crystal, space group, system, functional, remark, thermopower S with 1e+18 carriers/cm³ at 900 K [uV/K], thermopower S with 1e+19 carriers/cm³ at 900 K [uV/K], thermopower S with 1e+20 carriers/cm³ at 900 K [uV/K], thermopower S with 1e+21 carriers/cm³ at 900 K [uV/K]
calcium indium oxide CaIn2O4, "Fd-3m, #227", valence-band holes, r2SCAN+SOC, -, 889, 691, 492, 293
CdI2-type MgI2, -, valence-band holes, r2SCAN+SOC, -, 728, 530, 334, 152
strontium calcium sulfide SrCa5S6, "C2/m, #12", valence-band holes, r2SCAN+SOC, -, 713, 515, 321, 148
barium palladium hafnium oxide Ba2PdHfO6, "Fm-3m, #225", electrons in the conduction band, r2SCAN+SOC, -, -768, -574, -376, -182
magnesium copper arsenide MgCuAs, "P4/nmm, #129", electrons in the conduction band, HSE06+SOC, -, 68, 14, -174, -82
Ba8As5F, "I-4, #82", electrons in the conduction band, r2SCAN+SOC, -, -583, -396, -213, -81
SrZnF4, I41/a, holes, r2SCAN+SOC, "The holes are so heavy that they may hop rather than move in bands, which the calculation assumes", 892, 694, 496, 298
thallium silver vanadium oxide TlAgV2O6, "C2/c, #15", valence-band holes, r2SCAN+SOC, "The holes are so heavy that they may hop rather than move in bands, which the calculation assumes", 856, 658, 460, 260